Computed values

[r2SCAN meta-GGA] orthorhombic In3AlAs2Sb2 (Pmm2, #25), uniaxial strain ε = +2% along [010]: d_max from Sb to its first coordination shell = 2.804 Å, mean transverse normal strain = -0.549 %